First-principles data

At the r2SCAN level, MgBeGeSe4 (I-4) (temperature: 300, carriers: holes, doping: 19) shows a share of polar phonons in the pure crystal's scattering of holes at 300 K of 89 %, a holes' deformation potential of 0.8 eV and an electronic permittivity, as AMSET was given it of 5.9. According to AMSET (r2SCAN's bands fitted to HSE06's, with spin-orbit coupling), Cu₃LiO₂ (R3̄m, #166) (temperature: 300, bands: hse06, carriers: holes, doping: 19) has a share of polar phonons in the pure crystal's scattering of holes at 300 K of 85 %, a rate at which polar phonons scatter holes in the pure crystal at 300 K of 178.2 per ps and a Seebeck coefficient with 10¹⁹ holes per cm³ at 300 K by AMSET of 467 μV/K. According to AMSET without the carriers' screening of phonons (r2SCAN's bands fitted to HSE06's, with spin-orbit coupling), LiRhSSe (P3̄m1, #164) (temperature: 300, bands: hse06, carriers: holes, doping: 19) has a share of polar phonons in the pure crystal's scattering of holes at 300 K of 88 %, a rate at which polar phonons scatter holes in the pure crystal at 300 K of 30.5 per ps and a Seebeck coefficient with 10¹⁹ holes per cm³ at 300 K by AMSET of 481 μV/K.